Crystal  Symmetry  Theory  Remark  Net magnetic moment [μB/formula unit]
YHfSi  I4/mmm, #139  r2SCAN  -  1.11
Co2Sb2Se5  P2/m, #10  r2SCAN+rVV10  the magnetic order is undecided  0.97
FeRhPt2  Cmmm, #65  r2SCAN  -  4.65
LaFeNi4  P63/mmc, #194  r2SCAN  -  4.37
Ag2NiSnS4  I-4, #82  mBEEF  -  0.00
AgMgF3  R-3, #148  HSE06  -  0.00
Ni2Ag3  I4/mmm, #139  LDA  another spin order may be lower  0.94
Bi2MgO4  P4/ncc  r2SCAN  -  0.00
Co2VGa  Fm-3m  vdW-DF2  -  2.0
SrCu5P3  Cmcm, #63  r2SCAN  -  0.00
Heusler Co2FeIn  Fm-3m  LDA (VWN)  -  5.11
CuGaO2  P-6m2, #187  PBEsol  doubtful  0.30
PtRhCo2  P2/m, #10  LDA  -  4.43
TaO2I  Cmcm, #63  vdW-DF-cx  -  0.00
MgRh5Hg2B2  P4/mbm, #127  r2SCAN  -  0.00
Na2Mn2PaSe6  C2/m, #12  r2SCAN+rVV10  -  9.00